First-principles data

CuLa3GeSe7 in P63, hexagonal by HSE06 => volume of the unit cell (24 atoms) 619.2 Å³